Simulation summary

With DFT (r2SCAN), we obtain for C1 Nb3 P1 (Cmcm, no. 63) a permittivity at 633 nm (ε1) of 1.5 and a permittivity at 633 nm (ε2) of 20. Calculations on CaCuAl (Pbcm) with DFT (r2SCAN) yield a permittivity at 633 nm (ε1) of -11 and a permittivity at 633 nm (ε2) of 14.